DFT results

## bismuth orthoarsenate (BiAsO4) [I4_1/a]
AFQMC on cohesion (with the RPA's size correction) results
auxiliary-field QMC cohesive energy E_coh: 4.27 eV per atom
ratio of the correlation contribution to the total cohesive energy: 59.8 %

## Cs8TeSe3 [I4/mmm]
AFQMC on cohesion (with the RPA's size correction) results
auxiliary-field QMC cohesive energy E_coh: 2.59 eV per atom
ratio of the correlation contribution to the total cohesive energy: 38 %

## Ca2Mg(BO3)2 [C2/m]
AFQMC on cohesion (with the RPA's size correction) results
auxiliary-field QMC cohesive energy E_coh: 6.166 eV per atom
ratio of the correlation contribution to the total cohesive energy: 28 %

## GeSi2O6 [C2/c]
AFQMC on cohesion (with the RPA's size correction) results
auxiliary-field QMC cohesive energy E_coh: 5.942 eV per atom
ratio of the correlation contribution to the total cohesive energy: 32 %